First-principles data

An isolated Cr impurity in alpha-Ti (space group P63/mmc) was studied in PBEsol, where its enthalpy of solution of Cr substituting for Ti equals 0.92 eV, its solution energy of Cr on the Ti site at saturation equals 1.09 eV and its misfit volume of substitutional chromium on the titanium sublattice equals -4.6 Å^3.